Computed values

Within r²SCAN+rVV10, the (001) surface of SbAs3Te6 in P21/m (ending in Te over Te and As, from the bulk band edges) is found to have a surface IP of 4.7 eV.